Calculated properties

orthorhombic Ba2AuO3 (Cmcm) was studied in r²SCAN, where its elastic constant C44 equals 41.3 GPa, its elastic constant C55 equals 30.7 GPa and its elastic constant C66 equals 33.0 GPa.
Te vacancy in LaGaTe2 (P21/m) (site 2e at 0.72 0.25 0.93) was studied in DD-RSH-CAM, where its (2−/3−) level relative to the valence band maximum equals 1.15 eV and its (2−/3−) level's depth below the conduction band minimum equals 0.22 eV.
monoclinic ordered W0.5Mo0.5Te2 (Cm) was studied in r²SCAN+rVV10, where its bulk modulus B_0 equals 40 GPa.
monoclinic Bi2TeO6 (P2_1/c) was studied in r²SCAN, where its mean atoms-in-molecules (AIM) basin volume for Bi equals 21.1 Å3, its mean atoms-in-molecules (AIM) basin volume for Te equals 8.3 Å3 and its mean atoms-in-molecules (AIM) basin volume for O equals 15.5 Å3.
Within r²SCAN + SOC, rhombohedral BaSiF6 (R-3m) is found to have a valence-band spin-splitting energy of 0.00 meV, a k-linear spin-splitting coefficient of the valence band of 0.00 eV Å, a conduction-band spin splitting of 0.00 meV and a conduction-band spin-splitting coefficient α of 0.00 eV Å.
Within r²SCAN, tetragonal Mo5B2P (I4/mcm) is found to have a volume-normalized absorption cross section of a small nanosphere in water (400–700 nm) of 16 μm²/μm³ and a volume-normalized absorption cross section of a small nanosphere in water (700–1350 nm) of 2.4 μm²/μm³.
rhombohedral SrZrN2 (R-3m) (temperature: 300, bands: hse06, carriers: electrons, doping: 19) was studied in perturbation theory (r²SCAN), where its AMSET input high-frequency relative permittivity equals 9.1.
Eu2SBr2 (R-3m) was studied in r²SCAN+rVV10, where its magnetic moment at the Eu site equals 6.84 μ_B, its magnetic moment at the S site equals -0.06 μ_B and its magnetic moment at the Br site equals -0.03 μ_B.
Within r²SCAN, tetragonal Y2Sn3 (P4/m) is found to have a mean Bader charge on yttrium atoms of 1.48 e and a mean Bader charge on tin atoms of -0.99 e.
pyrochlore Y2Hf2O7 was studied in HSE, where its theoretical min. direct gap equals 4.77 eV.
tetragonal YPuO4 (P4/mmm) was studied in r²SCAN+U, where its spin splitting between the valence band edges equals 0.08 eV and its onset of opposite-spin states above the bottom of the conduction band equals 1.26 eV.
triclinic ordered Cd0.5Hg0.5InF5 (P-1) was studied in GGA-PBEsol, where its bulk modulus B_0 equals 30 GPa.